Calculated properties

crystal; space group; system; functional; remark; result
C10H14B2CdCl4N2O4; P-1, triclinic; H vacancy, site 2i at 0.47 0.52 0.9; DD-RSH-CAM; -; "(1+/0) defect level above the top of the valence band 4.29 eV; (1+/0) defect level below the bottom of the conduction band 1.29 eV; (0/1−) defect level above the top of the valence band 4.33 eV; (0/1−) defect level below the bottom of the conduction band 1.25 eV"
amorphous Zr18.18Al18.18O63.64; -; P incorporated on the Al site, mean over sites; DFT-HSE06; "this method failed its lab check; a learned potential made the glass"; "(0/1−) defect level above the top of the valence band 4.48 eV; (0/1−) defect level below the bottom of the conduction band 0.79 eV; (2+/0) defect level above the top of the valence band 3.62 eV; (2+/0) defect level below the bottom of the conduction band 1.65 eV"
tetragonal DyNbO4; -; H at an interstitial site; r²SCAN with HSE06 band edges; 4f levels left out; "(1+/1−) defect level above the top of the valence band 4.04 eV; (1+/1−) defect level below the bottom of the conduction band 1.42 eV"
silver zinc gallium sulfide (AgZn3GaS5); P1, triclinic; F incorporated on the S sublattice, site 1a at 0.1 0.13 0.4; r²SCAN with HSE06 band edges; -; "(1+/1−) defect level above the top of the valence band 1.95 eV; (1+/1−) defect level below the bottom of the conduction band 0.90 eV"
β-Si3N4; -; defect pair of Hf incorporated on the Si sublattice and a Si vacancy; PBE0; "the host may rearrange around Hf_Si–v_Si(-2); Hf_Si–v_Si(-4) may not be converged; Hf_Si–v_Si can rearrange into a lower defect"; (2−/4−) defect level above the top of the valence band 3.20 eV
ZnAlON; Pmc2_1, orthorhombic; Al on the Zn site; DFT-HSE06; -; "(1+/0) defect level above the top of the valence band 3.40 eV; (1+/0) defect level below the bottom of the conduction band 0.05 eV"
calcium hafnium oxide (Ca2HfO4); Pbam, orthorhombic; Ca vacancy; DFT-HSE06; -; "(2+/1+) defect level above the top of the valence band 0.69 eV; (2+/1+) defect level below the bottom of the conduction band 4.78 eV"
ordered Hg0.125Cd0.875Te; F-43m, cubic; Hg vacancy; DFT-HSE06; further charges may be stable; "(2+/0) defect level above the top of the valence band 0.22 eV; (2+/0) defect level below the bottom of the conduction band 1.06 eV; (0/2−) defect level above the top of the valence band 0.41 eV; (0/2−) defect level below the bottom of the conduction band 0.87 eV"
triclinic WO3; -; C incorporated on the O sublattice, site 2i at 0.22 0.03 1.01; r²SCAN with HSE06 band edges; further charges may be stable; "(4+/3+) defect level above the top of the valence band 2.82 eV; (4+/3+) defect level below the bottom of the conduction band 0.15 eV; (3+/2+) defect level above the top of the valence band 2.89 eV; (3+/2+) defect level below the bottom of the conduction band 0.08 eV; (2+/1+) defect level above the top of the valence band 2.93 eV; (2+/1+) defect level below the bottom of the conduction band 0.04 eV"
CaS3O10; P2_1/c, monoclinic; C incorporated on the O sublattice, site 4e at 0.18 0.65 0.35; r²SCAN with HSE06 band edges; further charges may be stable; "(2+/1+) defect level above the top of the valence band 0.83 eV; (2+/1+) defect level below the bottom of the conduction band 6.44 eV; (1+/0) defect level above the top of the valence band 2.75 eV; (1+/0) defect level below the bottom of the conduction band 4.53 eV"
potassium gold phosphide (K2AuP); Cmcm, orthorhombic; S incorporated on the P sublattice; r²SCAN+rVV10 with HSE06 band edges; -; "(1+/0) defect level above the top of the valence band 1.46 eV; (1+/0) defect level below the bottom of the conduction band 0.03 eV"
alpha-Li3AlF6; -; interstitial F; DD-RSH-CAM; -; "(1+/0) defect level above the top of the valence band 3.24 eV; (1+/0) defect level below the bottom of the conduction band 12.32 eV; (0/1−) defect level above the top of the valence band 6.00 eV; (0/1−) defect level below the bottom of the conduction band 9.57 eV"
SnGe7Te8; R3m; N on Te's site, site 9b at 0.16 0.84 0.59; DFT-HSE06; -; "(0/1−) defect level above the top of the valence band 0.00 eV; (0/1−) defect level below the bottom of the conduction band 0.56 eV"
Cd2Ge2As3P; C2, monoclinic; Ge on the Cd site; DFT-HSE06; further charges may be stable; "(2+/1+) defect level above the top of the valence band 0.65 eV; (2+/1+) defect level below the bottom of the conduction band 0.16 eV; (1+/0) defect level above the top of the valence band 0.77 eV; (1+/0) defect level below the bottom of the conduction band 0.04 eV"
barium titanium oxide (BaTi4O9); Pmmn, orthorhombic; H at an interstitial site; r²SCAN with HSE06 band edges; -; "(1+/0) defect level above the top of the valence band 3.86 eV; (1+/0) defect level below the bottom of the conduction band 0.57 eV; (0/1−) defect level above the top of the valence band 4.00 eV; (0/1−) defect level below the bottom of the conduction band 0.43 eV"
CdSnSbP; Cc; interstitial H; DFT-HSE06; -; "(1+/0) defect level above the top of the valence band 0.59 eV; (1+/0) defect level below the bottom of the conduction band 0.00 eV"
Lu2Mo3O12; Pbcn; interstitial Mo; r²SCAN with HSE06 band edges; -; "(0/1−) defect level above the top of the valence band 5.40 eV; (0/1−) defect level below the bottom of the conduction band 0.08 eV"
cesium barium tantalum oxide (CsBa2Ta3O10); P4/mmm, tetragonal; Ti incorporated on the Ta sublattice, site 1d at 0.5 0.5 0.5; r²SCAN with HSE06 band edges; further charges may be stable; "(0/1−) defect level above the top of the valence band 0.97 eV; (0/1−) defect level below the bottom of the conduction band 2.41 eV"
yttrium fluoride (YF3); P6_3/m, hexagonal; H at an interstitial site; DFT-HSE06; -; "(1+/0) defect level above the top of the valence band 6.84 eV; (1+/0) defect level below the bottom of the conduction band 3.60 eV; (0/1−) defect level above the top of the valence band 7.28 eV; (0/1−) defect level below the bottom of the conduction band 3.15 eV"
Nb9VO25; I-4; O vacancy, site 8g at 0.18 0.78 0.01; DFT-HSE06; "further charges may be stable; By its imaginary polar vibration the perfect crystal would distort at 0 K, and these numbers are for the undistorted form"; "(2+/1+) defect level above the top of the valence band 3.51 eV; (2+/1+) defect level below the bottom of the conduction band 0.00 eV; (1+/0) defect level above the top of the valence band 3.51 eV; (1+/0) defect level below the bottom of the conduction band 0.00 eV"
beta-ThCl4; -; interstitial Th; DFT-HSE06; From another starting structure this defect rearranged the whole cell, so a lower form exists, its energies are upper limits, and its levels may be wrong; "(1+/0) defect level above the top of the valence band 4.53 eV; (1+/0) defect level below the bottom of the conduction band 0.78 eV; (0/1−) defect level above the top of the valence band 4.56 eV; (0/1−) defect level below the bottom of the conduction band 0.76 eV; (1−/2−) defect level above the top of the valence band 5.28 eV; (1−/2−) defect level below the bottom of the conduction band 0.04 eV"
ordered In0.75Al0.25N; Cm, monoclinic; Si incorporated on the Al sublattice; r²SCAN with HSE06 band edges; further charges may be stable; "(1+/0) defect level above the top of the valence band 1.40 eV; (1+/0) defect level below the bottom of the conduction band 0.01 eV"
bismuth copper tungsten oxide (BiCuW2O8); P-1, triclinic; interstitial O; DFT-HSE06; further charges may be stable; "(1−/2−) defect level above the top of the valence band 0.79 eV; (1−/2−) defect level below the bottom of the conduction band 1.56 eV"
lithium magnesium ruthenium hydride (LiMg2RuH7); P6_3/mmc, hexagonal; H vacancy, site 2c at 1/3 2/3 0.25; DFT-HSE06; further charges may be stable; "(1+/0) defect level above the top of the valence band 3.38 eV; (1+/0) defect level below the bottom of the conduction band 1.16 eV; (0/1−) defect level above the top of the valence band 3.58 eV; (0/1−) defect level below the bottom of the conduction band 0.97 eV"